Calculated properties

[spin-polarised G0W0@HSE06 (with r2SCAN+U's spin-orbit coupling added)] Y2MnMoO6 in No. 14, start: HSE06: HSE06+G0W0 band gap with spin-orbit coupling = 2.10 eV, conduction band edge spin splitting (HSE06+G0W0 with SOC) = 0.60 eV, E(lowest empty d) − E_CBM (G₀W₀/HSE06 + SOC) = 0.00 eV